When FeSe₂F₂ (Cmmm) is calculated with r²SCAN+rVV10, the ρ × λ (worst axis) is 79.4 ×10⁻¹⁶ Ω m². We ran r2SCAN on LaCu₂Ga (P6₃/mmc) and found that its ρ × λ (worst axis) is 17.0 ×10⁻¹⁶ Ω m² and its current spin polarization is 4 %. When Zr₁₂TiIn₃ (P4/mmm) is calculated with r2SCAN, the ρ × λ (worst axis) is 26.0 ×10⁻¹⁶ Ω m². We ran r2SCAN on ScTiCo (P4/nmm) and found that its ρ × λ (worst axis) is 11.8 ×10⁻¹⁶ Ω m². When CrV₂O₆ (P4₂/mnm) is calculated with r²SCAN+U, the ρ × λ (worst axis) is 321 ×10⁻¹⁶ Ω m² and the current spin polarization is 100 %. We ran r2SCAN on Mg₄AgSn (C2/c) and found that its ρ × λ (worst axis) is 23.7 ×10⁻¹⁶ Ω m². We ran r2SCAN on AuAs₃ (Pmm2) and found that its ρ × λ (worst axis) is 14.1 ×10⁻¹⁶ Ω m². When Sc₃Ir₂Cu (P4/mmm) is calculated with r2SCAN, the ρ × λ (worst axis) is 15.8 ×10⁻¹⁶ Ω m².